Calculated properties

r2SCAN meta-GGA predicts that the (10-14) surface of BaGaGe in P63/mmc (remark: on (10−14), N next to Ba, H to Ga) has a final-state energy for NH₃ dissociation onto adjacent sites (r2SCAN) of -0.58 eV.
r2SCAN meta-GGA gives YMn₂Si₂ (103) in I4/mmm (remark: on (103), N next to Mn and Y, H to Mn) a final-state energy for NH₃ dissociation onto adjacent sites (r2SCAN) of -1.01 eV.